Calculated properties

According to PBEsol, quasi-harmonic to first order, at constant pressure, Th3InN (Pm-3m) has a molar heat capacity C_p at 300 K using the PBEsol functional of 121.0 J/(mol K).
At the GGA-PBEsol level, hexagonal SrCuP (No. 194) shows a lowest optical phonon frequency at Γ (imaginary shown as negative) of 93.26 cm⁻¹, an average linear thermal expansion coefficient at 300 K of 13.27 10⁻⁶/K, a thermodynamic Grüneisen parameter γ_th at 300 K of 1.478, a Cp (300 K) of 71.70 J/(mol K) and an entropy S at T = 298.15 K of 99.09 J/(mol K).